La3AlVS7 in P63, at 600 K
functional: r²SCAN
median free path (heat carriers): 23 nm
median speed (heat carriers): 2.4 km/s
median lifetime (heat carriers): 6.7 ps

KPO3NH3 in P21/c, at 300 K
functional: r²SCAN
median free path (heat carriers): 9.6 nm
median speed (heat carriers): 2.5 km/s
median lifetime (heat carriers): 3.7 ps

TaRu7 in P-6m2, at 600 K
functional: r²SCAN
median free path (heat carriers): 11 nm
median speed (heat carriers): 2.4 km/s
median lifetime (heat carriers): 5.4 ps

Ca2NF in Fd-3m, at 300 K
functional: r²SCAN
median free path (heat carriers): 43 nm
median speed (heat carriers): 4.1 km/s
median lifetime (heat carriers): 11 ps

InCr(BO3)2 in R-3, at 600 K
functional: r2SCAN+U
median free path (heat carriers): 40 nm
median speed (heat carriers): 4.0 km/s
median lifetime (heat carriers): 8.1 ps

MgCrN2 in P63/mmc, No. 194, 300 K
functional: r²SCAN
median free path (heat carriers): 62 nm
median speed (heat carriers): 5.5 km/s
median lifetime (heat carriers): 11 ps

tetragonal Nd2MoO6 in I41/acd, No. 142, 600 K
functional: r²SCAN
median free path (heat carriers): 2.1 nm
median speed (heat carriers): 2.6 km/s
median lifetime (heat carriers): 1.3 ps

LuAP perovskite, 600 K
functional: r²SCAN
median free path (heat carriers): 32 nm
median speed (heat carriers): 3.2 km/s
median lifetime (heat carriers): 8.5 ps

Nb3Ir in Pm-3n, No. 223, 300 K
functional: r²SCAN
median free path (heat carriers): 61 nm
median speed (heat carriers): 2.6 km/s
median lifetime (heat carriers): 27 ps

ordered Cd0.2Zn0.8Te in P3m1, No. 156, 300 K
functional: r2SCAN+rVV10
median free path (heat carriers): 91 nm
median speed (heat carriers): 1.7 km/s
median lifetime (heat carriers): 51 ps